Simulation summary

We ran r2SCAN on AgCu3RbFr3 (#69) and found that its volume of the conventional unit cell is 2628 Å³, its number of atoms in the cell is 64 and its volume per atom is 41.06 Å³.

We ran PET-OMat-S (machine-learned potential) on Zn2Rb2AsSb (#187) and found that its volume of the conventional unit cell is 193.8 Å³ and its number of atoms in the cell is 6.

We ran r2SCAN+U on RhTiTaO6 (P42nm) and found that its volume of the conventional unit cell (18 atoms) is 197.3 Å³ and its volume per atom is 10.96 Å³.

When AuAgCa2As2 (#187) is calculated with PBEsol, the volume of the conventional unit cell (6 atoms) is 130.2 Å³ and the volume per atom is 21.70 Å³.